Computed values

compound  symmetry  theory  remark  result
OsFeMn2Si8  I4/mmm  DFT-r2SCAN  doubtful: the cell and its end members may not have kept one structure  energy of mixing ΔE_mix (reference states: MnFeSi4 and MnOsSi4, both in space group P4/mmm) 11.71 meV per atom
Pt2SrB  P6_222  DFT-r2SCAN  -  density of states at the Fermi level with spin-orbit coupling 0.48 per eV per atom
full-Heusler SnHfNi2  Fm-3m  DFT-r2SCAN  -  ⟨V_Bader⟩(Ni) 14.2 Å³; ⟨V_Bader⟩(Hf) 13.3 Å³; ⟨V_Bader⟩(Sn) 18.6 Å³
GaPr2SbO7  Imma  DFT-r2SCAN  -  first-neighbor distance r(Sb–O) 1.99 angstrom; first-neighbor distance r(Ga–O) 2.01 angstrom; first-neighbor distance r(Pr–O) 2.26 angstrom
GeNi6Ga  P4/mmm  DFT-PBEsol  -  calculated band gap E_g 0.00 eV
PdFeTi6  C2/m  DFT-r2SCAN  -  V_zz at the Fe nucleus 0.71 ×10²¹ V/m²; η_Q(Fe) 0.82; V_zz at the Pd nucleus -2.84 ×10²¹ V/m²; η_Q(Pd) 0.77; magnitude of e²qQ/h at the Pd site 45.3 MHz; highest zero-field quadrupole resonance frequency of the Pd nuclei 12.5 MHz
RbCoCrF6  C2/m  r2SCAN+U  -  calculated band gap E_g 2.67 eV
Zn3Cu4Ti  P4/mmm  DFT-r2SCAN  -  average interband contribution to Im(ε) in the 800–2500 nm range 39